Simulation summary

Sb2TeI2O15 in #161, element: Sb | r²SCAN+rVV10, harmonic, at constant volume | harmonic heat capacity C_V at 298 K (r2SCAN): 354 J/(mol K)
ZrMoC2 in P63/mmc | PBEsol, harmonic | edge ratio ν_high/ν_low of the lowest-frequency vibrational band gap calculated with PBEsol (1 if no gap opens): 1.7 | ZPE (PBEsol): 78.5 meV/atom | harmonic lattice entropy at 298 K from PBEsol phonons: 61.2 J/(mol K) | constant-volume heat capacity at 298 K (PBEsol, harmonic approximation): 70.0 J/(mol K)